- trigonal Mg5CdSe6 (#156): HSE06 hybrid DFT unit cell volume 320.6 Å³, number of atoms in the cell 12, volume per atom 26.72 Å³
- monoclinic Ca2Sr5 (#12): r2SCAN meta-GGA conventional cell volume 736.7 Å³, number of formula units Z 2
- PbCl2-type ThS2 (Pnma): r2SCAN0 unit-cell volume 269.6 Å³, number of formula units Z 4
- TaMo2 (I4/mmm): DFT (PBE) unit-cell volume 98.94 Å³, number of atoms in the cell 6, volume per atom 16.49 Å³
- orthorhombic AgSeSTaO7 (#40): r2SCAN+D3(BJ) cell volume V 603.4 Å³, number of atoms in the cell 44, volume per atom 13.71 Å³
- stannite copper zinc germanium selenide: r2SCAN meta-GGA conventional cell volume 348.5 Å³, number of formula units Z 2, volume per atom 21.78 Å³
- monoclinic BiCd2MgClI2 (#6): r2SCAN meta-GGA unit cell volume 274.7 Å³, number of atoms in the cell 7
- scheelite-type strontium chromate: DFT (PBE) volume of the unit cell 343.9 Å³, number of atoms in the cell 24
- orthorhombic Cd3S2Se (#44): revPBE+D3 unit-cell volume (Z = 2) 315.8 Å³
- monoclinic AuKCsP (#11): DFT (PBEsol) unit cell volume 243.3 Å³, number of formula units Z 2
- Sc2NiAlO6 (R3): r2SCAN meta-GGA unit-cell volume (hexagonal axes) 301.0 Å³, number of formula units Z 3
- orthorhombic C3H7NO2 (#33): r2SCAN+rVV10 unit cell volume (Z = 4) 400.4 Å³
- monoclinic Al6Be5O14 (#4): r2SCAN meta-GGA volume of the conventional unit cell 400.0 Å³, number of formula units Z 2
- orthorhombic AgRa (#63): r2SCAN meta-GGA unit cell volume 314.6 Å³, number of atoms in the cell 8
- tetragonal SrBaF4 (#129): r2SCAN meta-GGA volume of the conventional unit cell (12 atoms) 215.3 Å³
- CuBrI (P-4m2): PBE+D3(BJ) volume of the unit cell (6 atoms) 168.7 Å³
- defect stannite In2HgTe4: DFT (PBEsol) conventional cell volume (14 atoms) 479.0 Å³, volume per atom 34.21 Å³
- CuVO3 (I4/mmm): r2SCAN+U volume of the conventional unit cell (Z = 8) 1795 Å³
- tetragonal barium gadolinium tantalate: r2SCAN meta-GGA unit cell volume (20 atoms) 307.4 Å³, volume per atom 15.37 Å³
- tetragonal SnBaAs2 (#122): r2SCAN+rVV10 unit cell volume 497.4 Å³, number of atoms in the cell 16, volume per atom 31.09 Å³
- tetragonal AsVO4 (#88): DFT (PBEsol) volume of the unit cell (24 atoms) 253.2 Å³
- L12-ordered PtFe3: r2SCAN meta-GGA cell volume V (Z = 1) 52.56 Å³
- tetragonal InPt4Sc5 (#123): PET-OMat-S (machine-learned potential) volume of the conventional unit cell 190.3 Å³, number of atoms in the cell 10, volume per atom 19.03 Å³
- orthorhombic TiSnSr2O6 (#25): SevenNet-0 (machine-learned potential) volume of the unit cell (10 atoms) 131.9 Å³
- anatase titanium dioxide: CHGNet 0.3.0 (machine-learned potential) unit-cell volume 140.6 Å³, number of formula units Z 4, volume per atom 11.72 Å³
- orthorhombic Al2InN3 (#36): HSE06+D3 cell volume (24 atoms) 276.7 Å³
- rhombohedral molybdenum trifluoride (#167): r2SCAN+U unit cell volume (hexagonal axes, Z = 6) 340.6 Å³
- cubic cadmium sulfide (#216): DFT (PBE) conventional cell volume 208.2 Å³, number of formula units Z 4, volume per atom 26.02 Å³
- tetragonal W2Ni5Fe (#139): r2SCAN meta-GGA cell volume (16 atoms) 185.8 Å³
- MoCoB2 (Pnma): DFT (PBEsol) cell volume (16 atoms) 142.9 Å³, volume per atom 8.930 Å³
- orthorhombic Ga2B3As3Sb2 (#44): DFT (PBEsol) unit cell volume (Z = 2) 375.1 Å³
- rhombohedral Cu3SiTe (#166): r2SCAN+rVV10 unit-cell volume (hexagonal axes, 30 atoms) 504.3 Å³